Simulation summary

formula; space group; theory; result
LiAgGa2S4; I-42m; DFT-PBEsol; "volume of the conventional unit cell 322.6 Å³; number of formula units Z 2"
CoThF6; R-3; r2SCAN+U; "volume of the conventional unit cell (hexagonal axes) 384.5 Å³; number of formula units Z 3"
Tl2AuI3Br2; P-1; DFT-HSE06; "volume of the conventional unit cell 327.3 Å³; number of atoms in the cell 8"
Sc6AlGaSi4; C2/m; DFT-HSE06; "volume of the conventional unit cell 447.4 Å³; number of atoms in the cell 24"
Ga3N2As; P3m1; HSEsol; "volume of the conventional unit cell 171.5 Å³; number of atoms in the cell 12"
Fe3Pd5; Cmmm; PET-OMat-S (machine-learned potential); "volume of the conventional unit cell 215.4 Å³; number of atoms in the cell 16"
Ga2BN2P; Imm2; SevenNet-0 (machine-learned potential); "volume of the conventional unit cell 141.6 Å³; number of formula units Z 2; volume per atom 11.80 Å³"
Ti3WC4; Pm-3m; DFT-r2SCAN; "volume of the conventional unit cell 80.80 Å³; number of formula units Z 1"